Calculated properties

When BeO (P63mc) is measured, the linear thermal expansion coefficient is 6.8 10⁻⁶/K (298 to 573 K, 99% BeO ceramic), the Grüneisen parameter is 1.27, the heat capacity is 26.2 J/(mol K) (298 K) and the standard entropy is 14 J/(mol K) (hexagonal). According to r²SCAN, wurtzite BeO (P63mc) has a mean linear thermal expansivity at 300 K of 4.553 10⁻⁶/K, a mode-averaged Grüneisen parameter at T = 300 K of 0.977, an isobaric heat capacity Cp at T = 300 K of 25.72 J/(mol K) and an entropy at 298.15 K of 13.826 J/(mol K). According to r²SCAN, Ba6NiPd (P-31c, #163) has an energy above the ground-state hull of 38 meV per atom, a cohesive energy per atom of 2.77 eV atom⁻¹, a DOS(EF) of 0.63 per eV per atom, a band-structure Sommerfeld coefficient γ_band of 11.84 mJ/(mol K²) and a density of 4.16 g/cc. According to r²SCAN+DMFT at 600 K with a fixed double counting, Ti8Fe16AlSi7 (Fm-3m, #225) (double counting: fixed, bands: r2scan, kelvin: 600) has a smaller of the magnetic-ion shares of the valence and conduction band edge states in DMFT, taken as 0 when no gap exists or a wide band sets it of 0.00 % and an electronic heat capacity coefficient by DMFT of 29 mJ/(mol K²). According to r²SCAN, half-Heusler DyPdBi has an isochoric molar heat capacity at 50 K of 37.5 J/(mol K), an isochoric molar heat capacity at 100 K of 61.5 J/(mol K), an isochoric molar heat capacity at 200 K of 71.1 J/(mol K), an isochoric molar heat capacity at 298 K of 73.2 J/(mol K), an isochoric molar heat capacity at 600 K of 74.4 J/(mol K) and an isochoric molar heat capacity at 1000 K of 74.7 J/(mol K). At the r²SCAN level, PdZn2Al (P63/mmc, #194) shows an energy above the ground-state hull of 67 meV per atom, a cohesive energy per atom of 3.07 eV atom⁻¹, a DOS(EF) of 0.21 per eV per atom, a band-structure Sommerfeld coefficient γ_band of 2.00 mJ/(mol K²) and a density of 7.18 g/cc. According to r²SCAN, Hf4CoNiAs2 (Pm, #6) has an energy above the ground-state hull of 8 meV per atom, a cohesive energy per atom of 5.88 eV atom⁻¹, a DOS(EF) of 0.45 per eV per atom, a band-structure Sommerfeld coefficient γ_band of 8.48 mJ/(mol K²), a density of 11.93 g/cc and a ΔEf with SOC of -0.815 eV atom⁻¹. At the r²SCAN level, Sc6Pd5In (Immm, #71) shows an energy above the ground-state hull of 31 meV per atom, a cohesive energy per atom of 4.75 eV atom⁻¹, a DOS(EF) of 0.64 per eV per atom, a band-structure Sommerfeld coefficient γ_band of 18.0 mJ/(mol K²) and a density of 6.82 g/cc. In experiments on VCl3 (hexagonal, R-3), the standard entropy is 131 J/(mol K) (298 K). At the r²SCAN+U+rVV10 level, VCl3 (P-1, #2) shows a vibrational contribution to the entropy at 50 K of 12.0 J/(mol K), a vibrational contribution to the entropy at 100 K of 37.6 J/(mol K), a vibrational contribution to the entropy at 200 K of 84.8 J/(mol K), a vibrational contribution to the entropy at 298 K of 119.2 J/(mol K), a vibrational contribution to the entropy at 600 K of 185.6 J/(mol K) and a vibrational contribution to the entropy at 1000 K of 235.6 J/(mol K). According to r²SCAN, Ta4NiGa (I422, #97) has an energy above the ground-state hull of 35 meV per atom, a cohesive energy per atom of 6.80 eV atom⁻¹, a DOS(EF) of 0.91 per eV per atom, a band-structure Sommerfeld coefficient γ_band of 12.84 mJ/(mol K²), a density of 14.62 g/cc and a ΔEf with SOC of -0.260 eV atom⁻¹. At the r²SCAN+rVV10 level, Ba2Pd3As2 (P21/c, #14) shows an energy above the ground-state hull of 60 meV per atom, a cohesive energy per atom of 4.32 eV atom⁻¹, a DOS(EF) of 0.15 per eV per atom, a band-structure Sommerfeld coefficient γ_band of 2.38 mJ/(mol K²) and a density of 7.05 g/cc. At the PBEsol+DMFT level, a (0001)-oriented TiAu3Zn3 surface (R-3, #148) (12.0 Å thick film) shows a γel of 12.033 mJ/(mol K²). At the r²SCAN+U+rVV10, quasi-harmonic to first order, at constant pressure, with the electrons' part, if any level, CuAs2O4 (P42/mbc) shows a constant-pressure heat capacity Cp at 300 K calculated with r2SCAN+U of 135.8 J/(mol K). At the r²SCAN+U level, CaMo2O4 (Pmmn, #59) shows an isochoric molar heat capacity at 50 K of 16.8 J/(mol K), an isochoric molar heat capacity at 100 K of 51.1 J/(mol K), an isochoric molar heat capacity at 200 K of 107.8 J/(mol K), an isochoric molar heat capacity at 298 K of 136.5 J/(mol K), an isochoric molar heat capacity at 600 K of 163.8 J/(mol K) and an isochoric molar heat capacity at 1000 K of 170.8 J/(mol K). According to PBEsol+DMFT, V2NiSi2 (Immm, #71) has a γel of 7.320 mJ/(mol K²). At the r²SCAN level, LaAg6Ga2 (P4/mmm) shows an energy above the ground-state hull of 37 meV per atom, a cohesive energy per atom of 3.22 eV atom⁻¹, a DOS(EF) of 0.40 per eV per atom, a band-structure Sommerfeld coefficient γ_band of 8.37 mJ/(mol K²) and a density of 8.79 g/cc. At the r²SCAN level, Mg5RhIn2 (I4/mmm, #139) shows an energy above the ground-state hull of 90 meV per atom, a cohesive energy per atom of 2.54 eV atom⁻¹, a DOS(EF) of 0.32 per eV per atom, a band-structure Sommerfeld coefficient γ_band of 6.08 mJ/(mol K²) and a density of 4.74 g/cc.